Computed values

Crystal & Space group & Theory & Result \\
\hline
Ni4 Sb1 Zr1 & F-43m, cubic & r2SCAN meta-GGA & elastic shear modulus 59.5 GPa; Young's modulus 161 GPa; lateral contraction ratio ν 0.35; ρ 9.12 g/cc; bulk modulus (K) 178 GPa; elastic anisotropy index Aᵁ 0.49 \\
Er2CoSn6 & Cmmm & r2SCAN+rVV10 & elastic shear modulus 48 GPa; Young's modulus 118 GPa \\
Ga1 O6 Sb1 Sn1 & P42nm, tetragonal & r2SCAN meta-GGA & elastic shear modulus 107 GPa; Young's modulus 275 GPa \\
Ba1 Ge2 Zn6 & P4/mmm, tetragonal & r2SCAN meta-GGA & elastic shear modulus 34.5 GPa; Young's modulus 87.1 GPa; lateral contraction ratio ν 0.26; ρ 6.70 g/cc; bulk modulus (K) 59.8 GPa; elastic anisotropy index Aᵁ 1.3 \\
Cs3Mo2O8 & C2/m & r2SCAN+U & elastic shear modulus 10 GPa; Young's modulus 25 GPa \\
LaCo4B & P6/mmm & r2SCAN meta-GGA & elastic shear modulus 61 GPa; Young's modulus 160 GPa \\
In4 Pt2 Y5 & Pbam, orthorhombic & r2SCAN meta-GGA & elastic shear modulus 40.3 GPa; Young's modulus 103 GPa; lateral contraction ratio ν 0.28; ρ 8.00 g/cc; bulk modulus (K) 75.9 GPa; elastic anisotropy index Aᵁ 0.29 \\
SrSn2Br6·5H2O & C2/c, monoclinic & r2SCAN+rVV10 & elastic shear modulus 8.8 GPa; Young's modulus 22.8 GPa; lateral contraction ratio ν 0.30; ρ 3.76 g/cc; bulk modulus (K) 18.8 GPa; elastic anisotropy index Aᵁ 0.47 \\
Cr2Ti3GeO11 & P-1 & r2SCAN+U & elastic shear modulus 109 GPa; Young's modulus 279 GPa \\
BaRe4O12 & Im-3m & r2SCAN meta-GGA & elastic shear modulus 138.8 GPa; Young's modulus 351 GPa \\
Ca2 N3 Nb1 & C2/c, monoclinic & r2SCAN meta-GGA & elastic shear modulus 89.4 GPa; Young's modulus 215 GPa; lateral contraction ratio ν 0.21; ρ 4.35 g/cc; bulk modulus (K) 105 GPa; elastic anisotropy index Aᵁ 1.2 \\
Fe2 Si4 Y3 & C2/m, monoclinic & r2SCAN meta-GGA & elastic shear modulus 65.9 GPa; Young's modulus 162 GPa; lateral contraction ratio ν 0.23; ρ 4.96 g/cc; bulk modulus (K) 97.9 GPa; elastic anisotropy index Aᵁ 0.32 \\